According to r2SCAN+rVV10, monoclinic InAl3B2N6 (#8) has a cell volume V of 277.7 Å³ and a number of formula units Z of 2.
At the DFT (r2SCAN) level, chalcopyrite CuTlSe2 shows a cell volume V (16 atoms) of 411.1 Å³ and a volume per atom of 25.70 Å³.
According to MACE-MPA-0 (machine-learned potential), monoclinic Ni3In2Bi2 (#12) has a cell volume V of 277.7 Å³ and a number of atoms in the cell of 14.
At the PET-OMAD-S (machine-learned potential) level, Nb4AlC3 (P63/mmc) shows a cell volume V (Z = 2) of 203.9 Å³.
According to MS-B86bl, monoclinic CaCdBi2S4Br2 (#12) has a cell volume V (20 atoms) of 554.7 Å³.
At the DFT-PBEsol level, hexagonal ScRuB (#189) shows a cell volume V of 113.0 Å³ and a number of formula units Z of 3.
At the r2SCAN+U level, rhombohedral PbV2O7 (#148) shows a cell volume V (hexagonal axes) of 528.9 Å³, a number of atoms in the cell of 30 and a volume per atom of 17.63 Å³.
At the PET-OMat-S (machine-learned potential) level, TiWTe8 (P422) shows a cell volume V of 290.8 Å³, a number of atoms in the cell of 10 and a volume per atom of 29.08 Å³.